Computed values

Ba2Ag4InGe3 (P-4m2), on the lattice of Ba2Ag4InSn3
functional: r2SCAN
elastic stiffness coefficient c33: 50.80 GPa
elastic stiffness coefficient c44: 19.70 GPa
Poisson's ratio (Hill): 0.268
polycrystalline longitudinal elastic wave velocity v_l: 2.942 km s⁻¹
transverse wave speed c_T in a polycrystalline solid: 1.656 km s⁻¹
elastic Debye temperature θ_D: 183.4 K

malayaite (CaSnSiO5)
functional: BEEF-vdW
elastic stiffness coefficient c33: 190 GPa
elastic stiffness coefficient c44: 39.0 GPa
elastic stiffness coefficient c66: 34.9 GPa

CdPbSb2 (I-42d)
functional: PBEsol
elastic stiffness coefficient c33: 52.34 GPa
elastic stiffness coefficient c44: 18.61 GPa
Poisson's ratio (Hill): 0.340
polycrystalline longitudinal elastic wave velocity v_l: 2.981 km s⁻¹
transverse wave speed c_T in a polycrystalline solid: 1.469 km s⁻¹
elastic Debye temperature θ_D: 149.0 K

η-TiNi3
functional: revPBE+D3
elastic stiffness coefficient c33: 424 GPa
elastic stiffness coefficient c44: 101 GPa
elastic stiffness coefficient c66: 122 GPa

V3Cr2Ru (P4/mmm)
functional: PBEsol
elastic stiffness coefficient c33: 469.5 GPa
elastic stiffness coefficient c44: 50.92 GPa
Poisson's ratio (Hill): 0.346
polycrystalline longitudinal elastic wave velocity v_l: 6.808 km s⁻¹
transverse wave speed c_T in a polycrystalline solid: 3.303 km s⁻¹
elastic Debye temperature θ_D: 478.7 K

corundum-type Ti2O3 (R-3c)
functional: r2SCAN+D4
elastic stiffness coefficient c33: 322 GPa
elastic stiffness coefficient c44: 113 GPa
elastic stiffness coefficient c66: 99.6 GPa

Cu3PS4 (I-42m)
functional: PBEsol
elastic stiffness coefficient c33: 122.2 GPa
elastic stiffness coefficient c44: 49.88 GPa
Poisson's ratio (Hill): 0.327
polycrystalline longitudinal elastic wave velocity v_l: 5.735 km s⁻¹
transverse wave speed c_T in a polycrystalline solid: 2.905 km s⁻¹
elastic Debye temperature θ_D: 378.5 K

Cu3Sn2S2 (R-3m)
functional: PBEsol
elastic stiffness coefficient c33: 149.9 GPa
elastic stiffness coefficient c44: 19.42 GPa
Poisson's ratio (Hill): 0.330
polycrystalline longitudinal elastic wave velocity v_l: 3.768 km s⁻¹
transverse wave speed c_T in a polycrystalline solid: 1.897 km s⁻¹
elastic Debye temperature θ_D: 245.6 K

cubic EuF2
functional: revPBE
elastic stiffness coefficient c33: 102 GPa
elastic stiffness coefficient c44: 23.1 GPa
elastic stiffness coefficient c66: 23.1 GPa
experiment: C44 = 29.9 GPa (fluorite, single crystal, 300 K, ultrasonic)

Na2LiGaI4 (I4/mmm)
functional: LDA
elastic stiffness coefficient c33: 52.47 GPa
elastic stiffness coefficient c44: 7.69 GPa
max. Γ phonon freq. (computed cell): 215.2 1/cm
Poisson's ratio (Hill): 0.282
polycrystalline longitudinal elastic wave velocity v_l: 2.953 km s⁻¹
transverse wave speed c_T in a polycrystalline solid: 1.627 km s⁻¹

SiCl3 (R-3)
functional: rev-vdW-DF2
elastic stiffness coefficient c33: 20.49 GPa
elastic stiffness coefficient c44: 2.16 GPa
Poisson's ratio (Hill): 0.266

K2HfH6 (P-62m)
functional: r2SCAN
elastic stiffness coefficient c33: 128.3 GPa
elastic stiffness coefficient c44: 20.60 GPa
Poisson's ratio (Hill): 0.233
polycrystalline longitudinal elastic wave velocity v_l: 4.434 km s⁻¹
transverse wave speed c_T in a polycrystalline solid: 2.616 km s⁻¹
elastic Debye temperature θ_D: 372.2 K

Ba2AgSbO6 (I4/m)
functional: PBEsol
elastic stiffness coefficient c33: 120.8 GPa
elastic stiffness coefficient c44: 21.53 GPa
Poisson's ratio (Hill): 0.344
polycrystalline longitudinal elastic wave velocity v_l: 4.842 km s⁻¹
transverse wave speed c_T in a polycrystalline solid: 2.361 km s⁻¹
elastic Debye temperature θ_D: 324.6 K

ilmenite-type SnTiO3 (R-3)
functional: PBEsol
elastic stiffness coefficient c33: 19.49 GPa
elastic stiffness coefficient c44: 9.54 GPa
Poisson's ratio (Hill): 0.227

V2W4C3N3 (P3m1)
functional: r2SCAN
elastic stiffness coefficient c33: 849.5 GPa
elastic stiffness coefficient c44: 226.2 GPa
Poisson's ratio (Hill): 0.224
polycrystalline longitudinal elastic wave velocity v_l: 7.385 km s⁻¹
transverse wave speed c_T in a polycrystalline solid: 4.407 km s⁻¹
elastic Debye temperature θ_D: 677.2 K

Hf3Ru2Pd (P4/mmm)
functional: PBEsol
elastic stiffness coefficient c33: 230.5 GPa
elastic stiffness coefficient c44: 73.95 GPa
Poisson's ratio (Hill): 0.340
polycrystalline longitudinal elastic wave velocity v_l: 4.527 km s⁻¹
transverse wave speed c_T in a polycrystalline solid: 2.228 km s⁻¹
elastic Debye temperature θ_D: 289.9 K